Calculated properties

monoclinic Ba$_3$MoO$_6$ (C2/m, no. 12)
functional: DFT-r2SCAN
shortest O nearest-neighbour distance: 1.930 Å
distance from oxygen to the furthest atom in its first coordination sphere: 1.932 Å